Simulation summary

[r²SCAN] Y5Co2In4 in Pbam: D(E_F) = 0.52 per eV per atom
[r²SCAN] Mg6Pt in Cmcm: D(E_F) = 0.36 per eV per atom
[r²SCAN] BaSrCa2Ag4 in R-3m: D(E_F) = 0.78 per eV per atom
[r²SCAN] CoNiPt in Imm2: D(E_F) = 0.69 per eV per atom
[r²SCAN] Ni5GaSb in P4/mmm: D(E_F) = 0.34 per eV per atom
[r²SCAN] ZrRu3B2 in P6/mmm: D(E_F) = 0.79 per eV per atom
[r²SCAN] ScTa2(P2O7)3 in P2_1/c: D(E_F) = 0.13 per eV per atom
[r2SCAN+U] rutile chromium dioxide: D(E_F) = 0.14 per eV per atom
[r²SCAN] MgCu6Si2 in P4/mmm: D(E_F) = 0.29 per eV per atom
[r2SCAN+U] Sr5Fe5O14 in Pmmm: D(E_F) = 0.072 per eV per atom
[r²SCAN] Y4Mg7Si6 in C2/m: D(E_F) = 0.39 per eV per atom
[r²SCAN] Li3Ce2PaS6 in C2/m: D(E_F) = 0.51 per eV per atom
[r²SCAN] BiF4 in I4_1/amd: D(E_F) = 0.12 per eV per atom
[r²SCAN] Ca4AuZn3 in Pmm2: D(E_F) = 0.68 per eV per atom
[r²SCAN] Pd13Cu3 in Amm2: D(E_F) = 1.27 per eV per atom
[r²SCAN] Sc8RhPd2 in C2/m: D(E_F) = 0.87 per eV per atom